Calculated properties

[r²SCAN+rVV10 with HSE06 band edges] Tb2SiCl2 (P-3m1), point defect H_i, in the growth regime where the defect forms most readily: formation energy at the VBM for charge state +1 = 0.89 eV, formation energy at the VBM for charge state 0 = 1.07 eV, formation energy at the VBM for charge state -1 = 1.79 eV
[r²SCAN with HSE06 band edges] InAg2BSe4 (I-4), point defect V_B, in the growth regime where the defect forms most readily (remark: further charges may be stable): formation energy at the VBM for charge state +1 = 1.88 eV, formation energy at the VBM for charge state 0 = 2.00 eV, formation energy at the VBM for charge state -3 = 4.39 eV
[r²SCAN with HSE06 band edges] Al11O15N (P1), O on N's site, in the growth that favours it most (remark: further charges may be stable): formation energy at the VBM for charge state +1 = -3.96 eV, formation energy at the VBM for charge state -1 = 8.21 eV
[r²SCAN+rVV10 with HSE06 band edges] ordered Cd0.2Zn0.8Te0.8S0.2 (Imm2), point defect In_Cd, in the growth regime where the defect forms most readily: formation energy at the VBM for charge state +1 = -0.58 eV, formation energy at the VBM for charge state -1 = 2.59 eV
[r²SCAN+rVV10 with HSE06 band edges] InMg2AgTe4 (I-42m), point defect Ag_Mg, in the growth regime where the defect forms most readily (remark: further charges may be stable): formation energy at the VBM for charge state +2 = 1.36 eV, formation energy at the VBM for charge state +1 = 1.01 eV, formation energy at the VBM for charge state 0 = 0.84 eV, formation energy at the VBM for charge state -1 = 1.30 eV
[r²SCAN with HSE06 band edges] MgGeN2 (I-42d), point defect N_Ge, assuming phase equilibrium with the bulk decomposition products: formation energy at the VBM for charge state +1 = 6.26 eV, formation energy at the VBM for charge state 0 = 8.46 eV, formation energy at the VBM for charge state -1 = 11.50 eV
[r²SCAN with HSE06 band edges] beta-CaSiO3 (P-1), point defect V_Ca, most favourable growth environment for this defect, position 2i, (x, y, z) = (0.03, 0.25, 0.01): formation energy at the VBM for charge state +2 = 2.56 eV, formation energy at the VBM for charge state +1 = 3.30 eV, formation energy at the VBM for charge state -1 = 5.41 eV, formation energy at the VBM for charge state -2 = 8.08 eV
[r²SCAN with HSE06 band edges] MgSiP2 (Pna21), point defect Al_Si, in the growth regime where the defect forms most readily (remark: further charges may be stable): formation energy at the VBM for charge state +2 = 1.91 eV, formation energy at the VBM for charge state +1 = 1.48 eV, formation energy at the VBM for charge state -1 = 1.70 eV
[r²SCAN+rVV10 with HSE06 band edges] zinc blende CdTe (F-43m), point defect F_Te, in the growth regime where the defect forms most readily: formation energy at the VBM for charge state +1 = 0.56 eV, formation energy at the VBM for charge state 0 = 2.02 eV, formation energy at the VBM for charge state -1 = 2.84 eV
[r²SCAN with HSE06 band edges] Zn2MgO3 (Imm2), point defect Al_Zn, in the growth regime where the defect forms most readily (remark: further charges may be stable): formation energy at the VBM for charge state +1 = -2.52 eV, formation energy at the VBM for charge state 0 = 0.62 eV
[r²SCAN with HSE06 band edges] tetragonal NbYO4, point defect Y_i, in the growth regime where the defect forms most readily (remark: further charges may be stable): formation energy at the VBM for charge state +3 = -5.56 eV, formation energy at the VBM for charge state +2 = -2.19 eV
[r²SCAN with HSE06 band edges] ZnLa2BaS5 (I4/mcm), point defect V_S, 4c site (0, 0, 0), most favorable growth conditions for this defect (remark: further charges may be stable): formation energy at the VBM for charge state +2 = -2.64 eV, formation energy at the VBM for charge state +1 = -0.48 eV